First-principles data

K2N6U3 in C2/m was studied in r2SCAN shifted to the HSE06 gap, where its calculated onset above band gap equals 0.08 eV, its onset of direct absorption at 10 per μm equals 2.68 eV, its direct absorption at 589 nm equals 0.00 per μm and its efficiency of an ideal solar cell 0.5 μm thick by direct absorption equals 7.7 %.
Within r2SCAN+rVV10 shifted to the HSE06 gap, MoS2Se2W in P3m1 is found to have a calculated onset above band gap of 0.95 eV, an onset of direct absorption at 10 per μm of 2.10 eV, a direct absorption at 589 nm of 10 per μm and an efficiency of an ideal solar cell 0.5 μm thick by direct absorption of 10.8 %.
Within r2SCAN+rVV10 shifted to the HSE06 gap, AgK5P2 in P63/mmc is found to have a calculated onset above band gap of 0.69 eV, an onset of direct absorption at 10 per μm of 2.34 eV, a direct absorption at 589 nm of 5.6 per μm and an efficiency of an ideal solar cell 0.5 μm thick by direct absorption of 18.3 %.
Within r2SCAN+rVV10 shifted to the HSE06 gap, Ra2PbSe3 in Immm is found to have a calculated onset above band gap of 0.00 eV, an onset of direct absorption at 10 per μm of 2.59 eV, a direct absorption at 589 nm of 0.00 per μm and an efficiency of an ideal solar cell 0.5 μm thick by direct absorption of 12.3 %.
Within r2SCAN+rVV10 shifted to the HSE06 gap, Ba4SrTe5 in I4/mmm is found to have a calculated onset above band gap of 0.40 eV, an onset of direct absorption at 10 per μm of 2.94 eV, a direct absorption at 589 nm of 0.00 per μm and an efficiency of an ideal solar cell 0.5 μm thick by direct absorption of 8.0 %.
Within r2SCAN+U+rVV10 shifted to the HSE06 gap, FrNiI3 in P63/mmc is found to have a calculated onset above band gap of 0.25 eV, an onset of direct absorption at 10 per μm of 3.02 eV, a direct absorption at 589 nm of 0.00 per μm and an efficiency of an ideal solar cell 0.5 μm thick by direct absorption of 5.6 %.
Within r2SCAN+rVV10 shifted to the HSE06 gap, Tl5Se2I in I4/mcm is found to have a calculated onset above band gap of 0.15 eV, an onset of direct absorption at 10 per μm of 1.91 eV, a direct absorption at 589 nm of 15 per μm and an efficiency of an ideal solar cell 0.5 μm thick by direct absorption of 27.0 %.
Cl6CsNbRb in P-31c was studied in r2SCAN+rVV10 shifted to the HSE06 gap, where its calculated onset above band gap equals 0.09 eV, its onset of direct absorption at 10 per μm equals 4.62 eV, its direct absorption at 589 nm equals 0.00 per μm and its efficiency of an ideal solar cell 0.5 μm thick by direct absorption equals 8.1 %.
FrO8 in Immm was studied in r2SCAN shifted to the HSE06 gap, where its calculated onset above band gap equals 0.94 eV, its onset of direct absorption at 10 per μm equals 2.02 eV and its efficiency of an ideal solar cell 0.5 μm thick by direct absorption equals 10.1 %.
Within r2SCAN shifted to the HSE06 gap, indium antimonate (InSbO4) in I41md is found to have a calculated onset above band gap of 0.54 eV, an onset of direct absorption at 10 per μm of 4.32 eV, a direct absorption at 589 nm of 0.00 per μm and an efficiency of an ideal solar cell 0.5 μm thick by direct absorption of 6.2 %.
Ag2BInSe4 in I-4 was studied in r2SCAN shifted to the HSE06 gap, where its calculated onset above band gap equals 0.23 eV, its onset of direct absorption at 10 per μm equals 2.71 eV, its direct absorption at 589 nm equals 4.3 per μm and its efficiency of an ideal solar cell 0.5 μm thick by direct absorption equals 24.4 %.
Within r2SCAN+rVV10 shifted to the HSE06 gap, AgCl6RbTi in P312 is found to have a calculated onset above band gap of 0.03 eV, an onset of direct absorption at 10 per μm of 2.61 eV, a direct absorption at 589 nm of 0.00 per μm and an efficiency of an ideal solar cell 0.5 μm thick by direct absorption of 8.8 %.